First-principles data

Y3Cu2Ga9 [Immm] by DFT (r2SCAN) → volume of the conventional unit cell (28 atoms) 498.7 Å³
MoNbS₆W [Cm] by HSE06+D3(BJ) → volume of the conventional unit cell 305.4 Å³, number of atoms in the cell 18